Computed values

According to DFT-r2SCAN, Cu6InO8Cl [Fm-3m] has a mean Cu spin magnetic moment including the spin polarization it induces of 0.59 μB.
At the r²SCAN+U level, Li2Ti2(PO4)3 [Pbcn] shows a mean Ti spin magnetic moment including the spin polarization it induces of 0.50 μB.
At the DFT-r2SCAN level, Gd3Sb5O12 [I-43m] shows a mean Gd spin magnetic moment including the spin polarization it induces of 7 μB.
At the DFT-r2SCAN level, V2CrMn [F-43m] shows a mean Cr spin magnetic moment including the spin polarization it induces of 2.35 μB and a mean Mn spin magnetic moment including the spin polarization it induces of 2.62 μB.
At the r²SCAN+U level, KCrF3 [I4/mcm] shows a mean Cr spin magnetic moment including the spin polarization it induces of 4 μB.
At the r²SCAN+U level, LiEuVF6 [C2/c] shows a mean Eu spin magnetic moment including the spin polarization it induces of 6.9 μB and a mean V spin magnetic moment including the spin polarization it induces of 2.09 μB.
At the DFT-r2SCAN level, LaCoN [P42/mmc] shows a mean Co spin magnetic moment including the spin polarization it induces of 1.18 μB.
According to DFT-r2SCAN, Y3MnGaS7 [P6_3] has a mean Mn spin magnetic moment including the spin polarization it induces of 4.91 μB.
At the DFT-r2SCAN level, MnAlP [Pnma] (remark: With all its spins parallel, the crystal lies 95 meV per spin above this order in r2SCAN, which is far less than in the model. So its spins don't follow the model, and none of these values can be relied on) shows a mean Mn spin magnetic moment including the spin polarization it induces of 1.98 μB.
According to DFT-r2SCAN, BaTm2NiO5 [Immm] has a mean Ni spin magnetic moment including the spin polarization it induces of 1.9 μB.
At the r²SCAN+U level, MnIn2TiO6 [R3] shows a mean Mn spin magnetic moment including the spin polarization it induces of 5 μB.
At the DFT-r2SCAN level, RbMnSb [P4/nmm] shows a mean Mn spin magnetic moment including the spin polarization it induces of 4.73 μB.
At the r²SCAN+rVV10 level, Cs2GdYTe4 [P-3m1] shows a mean Gd spin magnetic moment including the spin polarization it induces of 7 μB.
At the r²SCAN+rVV10 level, Fr2ReCl6 [Fm-3m] shows a mean Re spin magnetic moment including the spin polarization it induces of 3 μB.
At the r²SCAN+U+rVV10 level, ordered TiI2.5Br0.5 [Amm2] shows a mean Ti spin magnetic moment including the spin polarization it induces of 1 μB.
At the r²SCAN+U level, LiBi2MnO6 [R3] shows a mean Mn spin magnetic moment including the spin polarization it induces of 2 μB.
At the r²SCAN+rVV10 level, CaOsBr6 [C2/m] shows a mean Os spin magnetic moment including the spin polarization it induces of 2 μB.
At the DFT-r2SCAN level, BaSr2Fe2O6 [I4/mmm] shows a mean Fe spin magnetic moment including the spin polarization it induces of 4.69 μB.
At the r²SCAN+U level, BaCo2(P2O7)2 [P-1] shows a mean Co spin magnetic moment including the spin polarization it induces of 4 μB.
At the r²SCAN+rVV10 level, Mn2HfSe6 [C2/m] shows a mean Mn spin magnetic moment including the spin polarization it induces of 3 μB.
According to DFT-r2SCAN, MgCoCrS4 [Imma] has a mean Cr spin magnetic moment including the spin polarization it induces of 3 μB.
According to DFT-r2SCAN, MgRu2O6 [P-31m] has a mean Ru spin magnetic moment including the spin polarization it induces of 2.69 μB.
At the DFT-r2SCAN level, MnSbF2 [R-3m] shows a mean Mn spin magnetic moment including the spin polarization it induces of 4.93 μB.
According to DFT-r2SCAN, Cs2KCrH6 [Fm-3m] has a mean Cr spin magnetic moment including the spin polarization it induces of 3 μB.